Computed values

Calculations on tetragonal NiTiTeO6 (space group P42nm) with r²SCAN+U yield a largest atomic moment of 1.71 μB, a magnetisation of 0.00 T and a lead of parallel spins over the best other order of -5 meV per magnetic atom.
With HSE06, we obtain for a monoclinic HgPb2Br4(001) slab (space group C2/m) (14.4 Å thick) a surface electron affinity of 4.1 eV.
Calculations on electrons in La2BiO5 (space group P21/c) with HSE06 + spin-orbit coupling yield a Seebeck coefficient at 900 K (doping 1e+18 per cm³) of -6 μV/K, a Seebeck coefficient at 900 K (doping 1e+19 per cm³) of -11 μV/K, a Seebeck coefficient at 900 K (doping 1e+20 per cm³) of -57 μV/K and a Seebeck coefficient at 900 K (doping 1e+21 per cm³) of -81 μV/K.
With r²SCAN+rVV10 with HSE06 band edges, we obtain for interstitial Bi in Bi2O2(TeO3) (space group Aem2) (in the growth that favours it most) (remark: further charges may be stable) a formation energy with Fermi level at valence band top (charge +3) of -2.35 eV, a formation energy with Fermi level at valence band top (charge +2) of 0.34 eV and a formation energy with Fermi level at valence band top (charge +1) of 1.28 eV.